First-principles data

At the r2SCAN level, MgLi<sub>2</sub>SiTe<sub>4</sub> (space group Pc) shows a volume of the unit cell of 495.0 Å³ and a number of formula units Z of 2.

At the PET-OMat-S (machine-learned potential) level, Cu3Ni (space group Pm-3m) shows a unit cell volume of 45.93 Å³ and a number of atoms in the cell of 4.

At the r2SCAN level, zirconium tin carbide MAX phase (space group P6<sub>3</sub>/mmc) shows a unit cell volume of 144.6 Å³ and a number of atoms in the cell of 8.

According to MACE-MPA-0 (machine-learned potential), Sr2RuHfO6 (space group I4/m) has a unit cell volume of 265.4 Å³, a number of formula units Z of 2 and a volume per atom of 13.27 Å³.

According to optB88-vdW, Pd<sub>2</sub>SrAs<sub>2</sub> (space group I4/mmm) has a volume of the conventional unit cell (Z = 2) of 207.9 Å³.

At the LDA level, SnAgCoMn (space group F-43m) shows a unit cell volume of 232.0 Å³ and a number of atoms in the cell of 16.

According to PBE+D3(BJ), GaIn<sub>2</sub>P<sub>3</sub> (space group P3m1) has a volume of the unit cell of 143.0 Å³ and a number of formula units Z of 1.

At the r2SCAN level, Fe2Co2Al (space group R-3m) shows a cell volume (hexagonal axes) of 174.1 Å³ and a number of formula units Z of 3.

At the r2SCAN+rVV10 level, Hg6SeSTe4 (space group C2) shows a unit cell volume of 700.4 Å³ and a number of formula units Z of 2.

At the r2SCAN+rVV10 level, PdBiO<sub>2</sub>I (space group Cmcm) shows a unit cell volume (20 atoms) of 401.6 Å³.

According to Stillinger-Weber (force field), HgCd2S2Se (space group P3m1) has a volume of the unit cell of 155.3 Å³ and a number of formula units Z of 1.

According to r2SCAN, AlBe<sub>16</sub>Pd<sub>4</sub>Li<sub>3</sub> (space group I-42m) has a conventional cell volume of 459.8 Å³ and a number of atoms in the cell of 48.